{"compound": "LiS", "space_group": "P63/mmc, no. 194", "system": "under biaxial strain of +4.5% in the (0001) plane", "method": "r2SCAN", "conduction-band effective mass [m_0]": 0.68}
{"compound": "Fr2AgCl5", "space_group": "I4mm", "method": "r²SCAN+rVV10", "conduction-band effective mass [m_0]": 6.70}
{"compound": "AlPS3Se", "space_group": "P1, no. 1", "method": "r2SCAN", "conduction-band effective mass [m_0]": 0.80}
{"compound": "BaAgI3", "space_group": "C2/m, no. 12", "method": "r²SCAN+rVV10", "conduction-band effective mass [m_0]": 0.50}
{"compound": "CrSbSe3", "space_group": "P21/m, no. 11", "method": "r²SCAN+rVV10", "conduction-band effective mass [m_0]": 0.58}
{"compound": "NaZn(SO4)F", "space_group": "C2/c", "method": "r2SCAN", "conduction-band effective mass [m_0]": 0.52}
{"compound": "Rb2KI3", "space_group": "P-3m1, no. 164", "method": "PBEsol", "conduction-band effective mass [m_0]": 0.32}
{"compound": "InNb2F11", "space_group": "Ibam, no. 72", "method": "r2SCAN", "conduction-band effective mass [m_0]": 4.20}
{"compound": "Li5NiSi2O8", "space_group": "C2, no. 5", "method": "r²SCAN+U", "conduction-band effective mass [m_0]": 13.00}
{"compound": "CdGeTeO6", "space_group": "P312, no. 149", "method": "PBEsol", "conduction-band effective mass [m_0]": 0.25}
{"compound": "Sr2Nb2O7", "space_group": "Cmcm", "method": "r2SCAN", "conduction-band effective mass [m_0]": 0.83}
{"compound": "GdCrO3", "space_group": "Pnma, no. 62", "method": "r²SCAN+U", "conduction-band effective mass [m_0]": 1.30}
{"compound": "C2N2Se3", "space_group": "Pnma", "system": "at 2 GPa", "method": "r²SCAN+D4", "conduction-band effective mass [m_0]": 0.63}
{"compound": "Mg3CdAsSe2I", "space_group": "P1", "method": "r2SCAN", "conduction-band effective mass [m_0]": 0.19}
{"compound": "Ba3Bi2O8", "space_group": "R-3m, no. 166", "method": "r2SCAN", "conduction-band effective mass [m_0]": 0.40}
{"compound": "Hf3SiO8", "space_group": "P-43m, no. 215", "method": "r2SCAN", "conduction-band effective mass [m_0]": 2.20}